Simulation summary

Formula & Space group & Case & Theory & Result \\
\hline
Mo(S0.243Se0.757)2 & R3m & random-alloy phase & DFT-HSE06 & gaps to the conduction edge at other points (near k = (0.33, 0.34, 0.5)) 1.50 eV; gaps to the conduction edge at other points (near k = (0.33, 0.33, 0)) 1.51 eV \\
HgSeTe (Te fraction 0.381) & P3_221 & random-alloy phase & DFT-HSE06 & gaps to the conduction edge at other points (M) 1.42 eV \\
LiNb0.375Ta0.625O3 & R3c & random-alloy phase & DFT-HSE06 & gaps to the conduction edge at other points (near k = (0, 0.12, 0.01)) 5.19 eV; gaps to the conduction edge at other points (near k = (0.23, 0.38, 1)) 5.23 eV; gaps to the conduction edge at other points (zone-boundary point k = (0, 0.5, 1)) 5.24 eV; gaps to the conduction edge at other points (near k = (0.26, 0.27, 0.64)) 5.26 eV; gaps to the conduction edge at other points (near k = (0.23, 0.13, 0.13)) 5.40 eV \\